compound, symmetry, system, functional, result
Ba5HfN4F2, "Amm2, no. 38", -, DFT-r2SCAN, occupation n_2p per F atom 5.7; centre of gravity of the occupied F 2p states with respect to the top of the valence band -6.07 eV
BaGa12Ge4, "Im-3, no. 204", -, DFT-r2SCAN, "optical dielectric constant (real part, 633 nm) -9.7; imaginary part of the dielectric constant at a wavelength of 633 nm 27"
LaMoN3, Pmc21, +1.6% uniaxial strain along [010], DFT-PBEsol, elastic strain energy 2.117 meV/atom; longitudinal stress in uniaxial tension (+) or compression (−) 3.127 GPa
Sr4Ga6O12S, "I-43m, no. 217", -, SevenNet-l3i5 (machine-learned potential), minimum optical phonon frequency ω_min at the Γ point (imaginary modes negative) 27.70 1/cm